Computed values

According to HSE06, C12H13NO2 (P21) has a calculated minimum direct band gap of 5.31 eV and a calculated electronic band gap E_g with SOC included of 5.31 eV.
At the HSE06 level, NaSrSmCl6 (P-31c) (remark: 4f levels left out) shows a calculated minimum direct band gap of 6.49 eV.
According to r2SCAN, AuRb3H4 (Pmmn, no. 59) has a calculated minimum direct band gap of 2.38 eV and a calculated electronic band gap E_g with SOC included of 2.29 eV.
At the HSE06 level, NaVO(PO4) (Pnma) shows a calculated minimum direct band gap of 3.39 eV.
According to r²SCAN+U, V2ZrBa3O9 (C2, no. 5) has a calculated minimum direct band gap of 1.12 eV.
At the HSE06 level, Ba2PCl (R-3m, no. 166) shows a calculated minimum direct band gap of 1.83 eV and a calculated electronic band gap E_g with SOC included of 1.81 eV.
According to HSE06, CaSr3Po4 (Cmmm, no. 65) has a calculated minimum direct band gap of 2.16 eV, a calculated electronic band gap E_g with SOC included of 1.32 eV and a calculated smallest direct gap including spin–orbit coupling (SOC) of 1.32 eV.
According to r2SCAN, HfCa3O5 (Pbca, no. 61) has a calculated minimum direct band gap of 4.35 eV.
According to HSE06, Sn2PbRb2Se4 (C2/m, no. 12) has a calculated minimum direct band gap of 1.25 eV, a calculated electronic band gap E_g with SOC included of 1.09 eV and a calculated smallest direct gap including spin–orbit coupling (SOC) of 1.15 eV.
According to HSE06, Hg4SiSe6 (Cc, no. 9) has a calculated minimum direct band gap of 0.75 eV and a calculated electronic band gap E_g with SOC included of 0.66 eV.
According to HSE06, LiKSeCl6 (P312, no. 149) has a calculated minimum direct band gap of 3.85 eV, a calculated electronic band gap E_g with SOC included of 3.68 eV and a calculated smallest direct gap including spin–orbit coupling (SOC) of 3.70 eV.
According to HSE06, Ag2GeO3 (P212121) has a calculated minimum direct band gap of 1.28 eV and a calculated electronic band gap E_g with SOC included of 1.24 eV. As measured, Ag2GeO3 (phase not stated) has a band gap of 1.8 eV.